DFT results

r²SCAN+U shifted to the HSE06 gap run on CePaV2O8 (space group C2) finished: refractive index n along [010] at λ = 589 nm = 2.10, refractive index (589 nm, nearly ⊥ ab plane) = 2.35, refractive index at 589 nm in a direction 4° from the a axis = 2.84
r²SCAN+rVV10 shifted to the HSE06 gap run on C19H15ClN4O (space group Cc) finished: refractive index n for 589 nm light polarised at 30° to the c axis = 1.79, refractive index n along [010] at λ = 589 nm = 1.99, refractive index at 589 nm in a direction 42° from the a axis = 2.05
r²SCAN+U+rVV10 shifted to the HSE06 gap run on (NH4)2MoCl6 (space group C2/m) finished: refractive index n at 589 nm for polarisation normal to (100) = 1.91, refractive index n along [010] at λ = 589 nm = 2.26, refractive index along the c axis at 589 nm = 2.26
r²SCAN shifted to the HSE06 gap run on Na2USnS4 (space group P2/m) finished: refractive index at 589 nm for light polarized almost perpendicular to the bc plane = 2.47, refractive index n for 589 nm light polarised at 3° to the c axis = 2.94, refractive index n along [010] at λ = 589 nm = 3.04